Calculated properties

BaRu2Ga3 (Cmcm) | r2SCAN | EFG tensor eigenvalue V_zz for Ba: -15.8 ×10²¹ V/m² | (V_xx − V_yy)/V_zz at the Ba site: 0.66 | abs(C_Q) for Ba: 90.3 MHz | highest Ba NQR frequency: 48.3 MHz | EFG tensor eigenvalue V_zz for Ru: -9.48 ×10²¹ V/m² | (V_xx − V_yy)/V_zz at the Ru site: 0.39